Computed values

ferroelectric LiTaO3 [No. 161] / HSE06 hybrid DFT / cell volume (hexagonal axes, Z = 6) 315.4 Å³
monoclinic Y3MnO6 [No. 13] / r2SCAN+U / cell volume 262.0 Å³ / number of atoms in the cell 20 / volume per atom 13.10 Å³
orthorhombic ReCoB [No. 62] / r2SCAN meta-GGA / cell volume 117.4 Å³ / number of formula units Z 4
tetragonal SrAu2Sn2 [No. 139] / r2SCAN meta-GGA / cell volume (Z = 2) 253.7 Å³
trigonal Li2Ta2SeTe3 [No. 156] / SCAN / cell volume 169.1 Å³ / number of formula units Z 1
hexagonal SrIn2Ag3 [No. 191] / DFT (PBEsol) / cell volume 136.3 Å³ / number of formula units Z 1
rhombohedral Ge5HfN8 [No. 166] / DFT (PBEsol) / cell volume (hexagonal axes) 447.2 Å³ / number of atoms in the cell 42 / volume per atom 10.65 Å³
rhombohedral HgZnSSe [No. 160] / DFT (PBE) / cell volume (hexagonal axes) 301.7 Å³ / number of formula units Z 3
SbVSe4 [P-6m2] / PBE+D3(BJ) / cell volume (6 atoms) 133.7 Å³
orthorhombic WTiSe4 [No. 51] / GFN1-xTB (tight binding) (remark: doubtful: it relaxed to a cell whose proportions differ from the given one's by over 8%) / cell volume 226.1 Å³ / number of formula units Z 2
orthorhombic Cs2AgBi [No. 63] / DFT (PBE) / cell volume 737.1 Å³ / number of atoms in the cell 16 / volume per atom 46.07 Å³
trigonal Pd2Ga3 [No. 164] / MACE-MPA-0 (machine-learned potential) / cell volume (Z = 1) 83.72 Å³ / volume per atom 16.74 Å³